Simulation summary

α-quartz-type beryllium fluoride; r2SCAN meta-GGA; net spin moment: 0.00 μB/atom
ZnNiSr [P-6m2]; r2SCAN meta-GGA; ε′(633 nm): -4.5; imaginary part of the dielectric function at 633 nm: 15